1. Ir4NaS8 in Cm: r2SCAN meta-GGA unit cell volume 468.3 Å³, number of formula units Z 2
2. neodymium(III) telluride in Pnma: RPBE cell volume (20 atoms) 682.6 Å³
3. V2Rh6Ir in C2/m: r2SCAN meta-GGA cell volume (18 atoms) 245.2 Å³, volume per atom 13.62 Å³
4. YBiSe3 in P21/m: DFT (PBE) unit cell volume (Z = 4) 626.4 Å³
5. sodium manganese dioxide in Cmcm: r2SCAN+U unit-cell volume (16 atoms) 173.6 Å³, volume per atom 10.85 Å³
6. Be2PN3 in Cmc21: r2SCAN meta-GGA cell volume V 187.0 Å³, number of atoms in the cell 24
7. Mg2HgSe3 in P3m1: r2SCAN meta-GGA unit-cell volume (Z = 1) 164.1 Å³, volume per atom 27.35 Å³
8. TiLaTe3 in C2/m: r2SCAN+rVV10 unit cell volume 599.4 Å³, number of formula units Z 4